DFT results

Formula, Space group, Theory, Enthalpy of formation [eV per atom], experiment
SrAl₂Si₂, P3̄m1, PET-MAD-S 1.6 (machine-learned potential), -0.36, -
Mg₇Co₃O₉, P4/mmm, r²SCAN, -2.37, -
RaCaSb, I4/mmm, PBEsol, -0.88, -
Cs2AgBiCl6 double perovskite, Fm-3m, r²SCAN, -1.59, -
PbAlGeH, P3m1, LDA, 0.10, -
Na₃Al₃P₄, P4̄3m, r2SCANh, -0.32, -
In₂SiBr₆, Fm3̄m, optB86b-vdW, -0.67, -
bismuth telluride, P3̄m1, r2SCAN+rVV10, -0.27, "Bi2Te3 (R-3m): formation enthalpy = -77.4 kJ/mol, or -0.16 eV/atom (298 K)"